According to rev-vdW-DF2, C$_4$H$_9$N (P2$_1$/c, monoclinic) (+6.75% shear strain between [100] and [010]) (remark: doubtful: the cell may not be fully relaxed) has a calculated bandgap energy of 5.13 eV.